{"formula": "Ti₄C", "sg": "R-3m, rhombohedral", "case": "(10-11) slab, 7.7 Å film", "xc": "r2SCAN", "electronic density of states near the Fermi level (within about 0.2 eV) [states/eV per atom]": 0.944}
{"formula": "TiMoSSe₃", "sg": "Pm, monoclinic", "xc": "rev-vdW-DF2", "electronic density of states near the Fermi level (within about 0.2 eV) [states/eV per atom]": 0.585}
{"formula": "Zr₃Hf₃GeSi₂", "sg": "P-62m, hexagonal", "case": "+1.5% biaxial strain in the (11-20) plane", "xc": "mBEEF", "electronic density of states near the Fermi level (within about 0.2 eV) [states/eV per atom]": 0.589}
{"formula": "Ga₂InN₂As", "sg": "P3m1, trigonal", "case": "+3.6% biaxial strain in the (10-10) plane, other dimensions held", "xc": "r2SCAN", "electronic density of states near the Fermi level (within about 0.2 eV) [states/eV per atom]": 0.105, "energy relative to the unstrained structure [meV per atom]": 32.77, "average in-plane stress (σxx + σyy)/2 (tensile > 0) [GPa]": 8.072}